Within optB88-vdW, SrPbZr2O6 in P4/mmm is found to have a volume of the unit cell of 146.0 Å³, a number of atoms in the cell of 10 and a volume per atom of 14.60 Å³. Within r²SCAN+rVV10, Cs2HgBr2Cl2 in #139 is found to have a conventional cell volume of 502.7 Å³ and a number of atoms in the cell of 14. Li2UO4 in #65 was studied in PBEsol, where its volume of the unit cell (Z = 2) equals 177.6 Å³. beta-CuI in #164 was studied in LDA, where its cell volume V equals 99.34 Å³ and its number of atoms in the cell equals 4.